Calculated properties

[PET-MAD-S 1.6 (machine-learned potential)] BiAlCsH (space group P3m1): conventional cell volume = 120.9 Å³, number of formula units Z = 1, volume per atom = 30.21 Å³
[GGA-PBEsol] HgCd₄SeTe₄ (space group R3m): conventional cell volume (hexagonal axes) = 989.4 Å³, number of atoms in the cell = 30, volume per atom = 32.98 Å³
[HSE] PtRuO₄ (space group Cmmm): conventional cell volume = 125.6 Å³, number of atoms in the cell = 12
[r²SCAN+rVV10] SnTl₂IBrCl₂ (space group I4mm): conventional cell volume (Z = 2) = 500.4 Å³
[r²SCAN] BeHf₂B₃ (space group P6₃/mmc): conventional cell volume (12 atoms) = 126.0 Å³
[GGA-PBEsol] SnSr₂Ba₂GeS₈ (space group Pm): conventional cell volume = 374.3 Å³, number of formula units Z = 1, volume per atom = 26.73 Å³
[r²SCAN] Ga₄CrGe (space group Pnnm): conventional cell volume = 400.6 Å³, number of formula units Z = 4, volume per atom = 16.69 Å³
[HSE03] CoRuHf₄ (space group I422): conventional cell volume (Z = 2) = 226.9 Å³, volume per atom = 18.91 Å³
[r²SCAN] WAlInO₆ (space group P3̄1c): conventional cell volume = 198.4 Å³, number of atoms in the cell = 18, volume per atom = 11.02 Å³
[GGA-PBE] Cs₆OCl₄ (space group R3̄c): conventional cell volume (hexagonal axes, 66 atoms) = 2707 Å³, volume per atom = 41.01 Å³
[r²SCAN+U] VZnO₃ (space group Cmcm): conventional cell volume = 278.6 Å³, number of atoms in the cell = 20, volume per atom = 13.93 Å³
[GGA-PBEsol] MgKSb (space group P6₃mc): conventional cell volume (6 atoms) = 232.8 Å³